InAlN2 (Pna21), N on In's site | r²SCAN with HSE06 band edges | emission FWHM at 300 K for hole capture in charge state +1 0.50 eV